{"compound": "HfNbMo", "space_group": "#38", "method": "r²SCAN", "imaginary part of the dielectric constant due to interband transitions at 0.5 eV": 79, "imaginary part of the dielectric constant due to interband transitions at 0.75 eV": 58, "imaginary part of the dielectric constant due to interband transitions at 1 eV": 53, "imaginary part of the dielectric constant due to interband transitions at 1.25 eV": 45, "imaginary part of the dielectric constant due to interband transitions at 1.5 eV": 42, "imaginary part of the dielectric constant due to interband transitions at 2 eV": 33}
{"compound": "La4GaSeS2", "space_group": "P2/m", "method": "r2SCAN+rVV10", "imaginary part of the dielectric constant due to interband transitions at 3 eV": 4.2, "imaginary part of the dielectric constant due to interband transitions at 5 eV": 6.2}